With DFT-r2SCAN, we obtain for Mg2Ni3Sn (R-3m, no. 166) a number of electrons in occupied 3d states per Ni atom of 9.0, an occupied Ni 3d band center relative to the Fermi level of -1.65 eV, a number of electrons in occupied 5s states per Sn atom of 1.5, an occupied Sn 5s band center relative to the Fermi level of -8.61 eV, a number of electrons in occupied 5p states per Sn atom of 3.5 and an occupied Sn 5p band center relative to the Fermi level of -4.03 eV.
With r2SCAN+U, we obtain for ilmenite-type manganese metastannate (R-3, no. 148) a number of electrons in occupied 3d states per Mn atom of 5.2, a mean energy of the filled manganese 3d states measured from the valence band edge of -2.23 eV, a number of electrons in occupied 5s states per Sn atom of 0.6, a mean energy of the filled tin 5s states measured from the valence band edge of -7.35 eV, a number of electrons in occupied 5p states per Sn atom of 0.9 and a mean energy of the filled tin 5p states measured from the valence band edge of -4.85 eV.
With r2SCAN+rVV10, we obtain for C18H20N2S2 (P-1, no. 2) a number of electrons in occupied 2p states per C atom of 2.9, a mean energy of the filled carbon 2p states measured from the valence band edge of -5.22 eV, a number of electrons in occupied 1s states per H atom of 0.7, a mean energy of the filled hydrogen 1s states measured from the valence band edge of -5.90 eV, a number of electrons in occupied 2p states per N atom of 3.5 and a mean energy of the filled nitrogen 2p states measured from the valence band edge of -3.27 eV.
With DFT-r2SCAN, we obtain for Hf4RhCu3 (Pmmm, no. 47) a number of electrons in occupied 5d states per Hf atom of 3.1, an occupied Hf 5d band center relative to the Fermi level of -2.45 eV, a number of electrons in occupied 4d states per Rh atom of 8.3, an occupied Rh 4d band center relative to the Fermi level of -3.41 eV, a number of electrons in occupied 3d states per Cu atom of 9.6 and an occupied Cu 3d band center relative to the Fermi level of -3.51 eV.
Calculations on ZrFeRhAl (F-43m, no. 216) with DFT-r2SCAN yield a number of electrons in occupied 4d states per Zr atom of 3.1, a mean energy of the filled zirconium 4d states measured from the valence band edge of -2.80 eV, a number of electrons in occupied 3d states per Fe atom of 7.0, a mean energy of the filled iron 3d states measured from the valence band edge of -1.37 eV, a number of electrons in occupied 4d states per Rh atom of 8.3 and a mean energy of the filled rhodium 4d states measured from the valence band edge of -3.27 eV.
Calculations on Ra2CeS4 (Pbam, no. 55) with r2SCAN+rVV10 yield a number of electrons in occupied 5d states per Ce atom of 2.1, a number of electrons in occupied 4f states per Ce atom of 1.0, a mean energy of the filled cerium 4f states measured from the valence band edge of -0.42 eV, a number of electrons in occupied 3p states per S atom of 5.0 and a mean energy of the filled sulfur 3p states measured from the valence band edge of -1.02 eV.
Calculations on Y3IrPt2Zn3 (P-62m, no. 189) with DFT-r2SCAN yield a number of electrons in occupied 4d states per Y atom of 2.2, an occupied Y 4d band center relative to the Fermi level of -2.89 eV, a number of electrons in occupied 5d states per Ir atom of 8.5, an occupied Ir 5d band center relative to the Fermi level of -2.49 eV, a number of electrons in occupied 5d states per Pt atom of 9.1 and an occupied Pt 5d band center relative to the Fermi level of -3.63 eV.
With DFT-r2SCAN, we obtain for AgAu4 (C2/m) a number of electrons in occupied 4d states per Ag atom of 9.9, an occupied Ag 4d band center relative to the Fermi level of -4.59 eV, a number of electrons in occupied 5d states per Au atom of 9.8 and an occupied Au 5d band center relative to the Fermi level of -4.28 eV.
With DFT-r2SCAN, we obtain for Ga8Al3 (C2/m, no. 12) a number of electrons in occupied 4s states per Ga atom of 1.2, an occupied Ga 4s band center relative to the Fermi level of -5.37 eV, a number of electrons in occupied 4p states per Ga atom of 1.9, an occupied Ga 4p band center relative to the Fermi level of -4.58 eV, a number of electrons in occupied 3p states per Al atom of 1.8 and an occupied Al 3p band center relative to the Fermi level of -4.83 eV.
Calculations on CdZnSe2 (R3m) with r2SCAN+rVV10 yield a number of electrons in occupied 4d states per Cd atom of 10, a mean energy of the filled cadmium 4d states measured from the valence band edge of -7.98 eV, a number of electrons in occupied 3d states per Zn atom of 10, a mean energy of the filled zinc 3d states measured from the valence band edge of -6.49 eV, a number of electrons in occupied 4p states per Se atom of 5.2 and a mean energy of the filled selenium 4p states measured from the valence band edge of -2.35 eV.
Calculations on HfAlB4 (P6/mmm, no. 191) with DFT-r2SCAN yield a number of electrons in occupied 5d states per Hf atom of 3.0, an occupied Hf 5d band center relative to the Fermi level of -3.72 eV, a number of electrons in occupied 3p states per Al atom of 1.4, an occupied Al 3p band center relative to the Fermi level of -8.20 eV, a number of electrons in occupied 2p states per B atom of 2.7 and an occupied B 2p band center relative to the Fermi level of -5.27 eV.
Calculations on Y5PtAg4 (P4/mmm) with DFT-r2SCAN yield a number of electrons in occupied 4d states per Y atom of 2.1, an occupied Y 4d band center relative to the Fermi level of -2.10 eV, a number of electrons in occupied 5d states per Pt atom of 9.0, an occupied Pt 5d band center relative to the Fermi level of -3.43 eV, a number of electrons in occupied 4d states per Ag atom of 9.7 and an occupied Ag 4d band center relative to the Fermi level of -5.23 eV.
Calculations on BFO (BiFeO3) (C2/m, no. 12) with r2SCAN+U yield a number of electrons in occupied 2p states per O atom of 5.1 and a mean energy of the filled oxygen 2p states measured from the valence band edge of -2.70 eV.
With DFT-r2SCAN, we obtain for K4Ge2O[B4O8(OH)]2 (C2/c, no. 15) a number of electrons in occupied 3p states per K atom of 6.0, a mean energy of the filled potassium 3p states measured from the valence band edge of -11.40 eV, a number of electrons in occupied 4s states per Ge atom of 0.6, a mean energy of the filled germanium 4s states measured from the valence band edge of -8.24 eV, a number of electrons in occupied 4p states per Ge atom of 1.0 and a mean energy of the filled germanium 4p states measured from the valence band edge of -4.90 eV.
Calculations on V3Ir2Ga3 (P-62m, no. 189) with DFT-r2SCAN yield a number of electrons in occupied 3d states per V atom of 3.9, an occupied V 3d band center relative to the Fermi level of -1.97 eV, a number of electrons in occupied 5d states per Ir atom of 7.9, an occupied Ir 5d band center relative to the Fermi level of -3.56 eV, a number of electrons in occupied 4s states per Ga atom of 1.1 and an occupied Ga 4s band center relative to the Fermi level of -6.79 eV.
Calculations on Zr5Co2Pd (I4/mcm, no. 140) with DFT-r2SCAN yield a number of electrons in occupied 4d states per Zr atom of 3.1, an occupied Zr 4d band center relative to the Fermi level of -2.00 eV, a number of electrons in occupied 3d states per Co atom of 7.9, an occupied Co 3d band center relative to the Fermi level of -2.05 eV, a number of electrons in occupied 4d states per Pd atom of 9.2 and an occupied Pd 4d band center relative to the Fermi level of -3.79 eV.